DFT results

Crystal & Space group & Functional & Result \\
\hline
B2 Cu1 Ni6 & Immm & DFT-r2SCAN & ⟨V$_{Bader}$⟩(Ni) 10.1 Å³; ⟨V$_{Bader}$⟩(Cu) 10.2 Å³; ⟨V$_{Bader}$⟩(B) 6.9 Å³ \\
Rh2 Si2 Tb1 & I4/mmm & DFT-r2SCAN & ⟨V$_{Bader}$⟩(Tb) 16.0 Å³; ⟨V$_{Bader}$⟩(Rh) 18.6 Å³; ⟨V$_{Bader}$⟩(Si) 14.0 Å³ \\
Na2MnSiO4 & Pc & r²SCAN+U & ⟨V$_{Bader}$⟩(Na) 8.8 Å³; ⟨V$_{Bader}$⟩(Mn) 12.8 Å³; ⟨V$_{Bader}$⟩(Si) 2.9 Å³; ⟨V$_{Bader}$⟩(O) 17.8 Å³ \\
Y4BSeS2 & I-4m2 & DFT-r2SCAN & ⟨V$_{Bader}$⟩(Y) 15.5 Å³; ⟨V$_{Bader}$⟩(B) 26.9 Å³; ⟨V$_{Bader}$⟩(Se) 29.3 Å³; ⟨V$_{Bader}$⟩(S) 27.5 Å³ \\
Ag1 Cu1 F8 Na2 & P-1 & DFT-r2SCAN & ⟨V$_{Bader}$⟩(Na) 8.1 Å³; ⟨V$_{Bader}$⟩(Ag) 14.8 Å³; ⟨V$_{Bader}$⟩(Cu) 8.6 Å³; ⟨V$_{Bader}$⟩(F) 15.6 Å³ \\
Ga3 Ge1 La2 Rh4 & P-4m2 & DFT-r2SCAN & ⟨V$_{Bader}$⟩(La) 21.1 Å³; ⟨V$_{Bader}$⟩(Rh) 21.0 Å³; ⟨V$_{Bader}$⟩(Ga) 14.8 Å³; ⟨V$_{Bader}$⟩(Ge) 17.1 Å³ \\
ScF3 & Pm-3m & DFT-r2SCAN & ⟨V$_{Bader}$⟩(Sc) 8.1 Å³; ⟨V$_{Bader}$⟩(F) 16.8 Å³ \\
SrNp2F11 & Ibam & r²SCAN+U & ⟨V$_{Bader}$⟩(Sr) 16.6 Å³; ⟨V$_{Bader}$⟩(Np) 15.4 Å³; ⟨V$_{Bader}$⟩(F) 16.2 Å³ \\
Ga3 Pd2 Sr3 & Cmcm & DFT-r2SCAN & ⟨V$_{Bader}$⟩(Sr) 20.9 Å³; ⟨V$_{Bader}$⟩(Pd) 27.7 Å³; ⟨V$_{Bader}$⟩(Ga) 27.5 Å³ \\
N1 O1 Ti6 & P-31c & DFT-r2SCAN & ⟨V$_{Bader}$⟩(Ti) 14.6 Å³; ⟨V$_{Bader}$⟩(O) 9.9 Å³; ⟨V$_{Bader}$⟩(N) 11.4 Å³ \\
Ag2 Au1 In1 & I4/mmm & DFT-r2SCAN & ⟨V$_{Bader}$⟩(Ag) 17.5 Å³; ⟨V$_{Bader}$⟩(Au) 21.4 Å³; ⟨V$_{Bader}$⟩(In) 17.1 Å³ \\
Co1 Ga1 Pt6 & P4/mmm & DFT-r2SCAN & ⟨V$_{Bader}$⟩(Co) 9.7 Å³; ⟨V$_{Bader}$⟩(Pt) 16.3 Å³; ⟨V$_{Bader}$⟩(Ga) 10.3 Å³ \\
B2 Ca2 O5 & P2$_{1}$/c & DFT-r2SCAN & ⟨V$_{Bader}$⟩(Ca) 12.0 Å³; ⟨V$_{Bader}$⟩(B) 1.6 Å³; ⟨V$_{Bader}$⟩(O) 15.9 Å³ \\
Fe3 Ni4 & I4/mmm & DFT-r2SCAN & ⟨V$_{Bader}$⟩(Fe) 10.8 Å³; ⟨V$_{Bader}$⟩(Ni) 11.5 Å³ \\
Ge2 In1 Pd8 & C2/m & DFT-r2SCAN & ⟨V$_{Bader}$⟩(Pd) 17.0 Å³; ⟨V$_{Bader}$⟩(In) 15.5 Å³; ⟨V$_{Bader}$⟩(Ge) 12.1 Å³ \\
Cs2 Np3 Pb1 S8 & R3m & r²SCAN+rVV10 & ⟨V$_{Bader}$⟩(Cs) 39.9 Å³; ⟨V$_{Bader}$⟩(Pb) 36.1 Å³; ⟨V$_{Bader}$⟩(Np) 19.5 Å³; ⟨V$_{Bader}$⟩(S) 34.1 Å³ \\
Ca3 Ga2 Si2 & Immm & DFT-r2SCAN & ⟨V$_{Bader}$⟩(Ca) 15.2 Å³; ⟨V$_{Bader}$⟩(Ga) 24.5 Å³; ⟨V$_{Bader}$⟩(Si) 35.0 Å³ \\
Cr1 Ir1 & Cmmm & DFT-r2SCAN & ⟨V$_{Bader}$⟩(Cr) 9.1 Å³; ⟨V$_{Bader}$⟩(Ir) 17.8 Å³ \\
Cr1 Ge1 O1 S1 & R3m & r²SCAN+rVV10 & ⟨V$_{Bader}$⟩(Cr) 9.0 Å³; ⟨V$_{Bader}$⟩(Ge) 19.8 Å³; ⟨V$_{Bader}$⟩(O) 11.9 Å³; ⟨V$_{Bader}$⟩(S) 19.6 Å³ \\
F3 H1 Hg1 & P2$_{1}$/c & DFT-r2SCAN & ⟨V$_{Bader}$⟩(Hg) 17.6 Å³; ⟨V$_{Bader}$⟩(H) 0.8 Å³; ⟨V$_{Bader}$⟩(F) 14.3 Å³ \\
V3Zn2C & P4132 & DFT-r2SCAN & ⟨V$_{Bader}$⟩(V) 10.4 Å³; ⟨V$_{Bader}$⟩(Zn) 14.5 Å³; ⟨V$_{Bader}$⟩(C) 11.2 Å³ \\
Ba2 Fe1 O6 Os1 & R-3m & r²SCAN+U & ⟨V$_{Bader}$⟩(Ba) 21.9 Å³; ⟨V$_{Bader}$⟩(Fe) 7.7 Å³; ⟨V$_{Bader}$⟩(Os) 10.3 Å³; ⟨V$_{Bader}$⟩(O) 12.5 Å³ \\
Nb11 Ti1 & Cmmm & DFT-r2SCAN & ⟨V$_{Bader}$⟩(Ti) 12.1 Å³; ⟨V$_{Bader}$⟩(Nb) 18.5 Å³ \\
I5 In3 Tl2 & C2/m & r²SCAN+rVV10 & ⟨V$_{Bader}$⟩(Tl) 33.6 Å³; ⟨V$_{Bader}$⟩(In) 32.2 Å³; ⟨V$_{Bader}$⟩(I) 49.8 Å³ \\